DFT results

1. AgAuTe4(0 1 0) surface (space group P2/c): RPBE (remark: relaxed again to a volume 9% larger than its try's) E_ads(H) from RPBE 0.75 eV, DFT-RPBE OH adsorption energy 1.21 eV, RPBE adsorption energy of H relative to that of OH -0.46 eV
2. ScB4 (space group P4/mbm): r2SCAN Δa/a (%) per 1% ΔV/V 0.31, percentage lattice strain Δc/c at 1% volume dilatation 0.38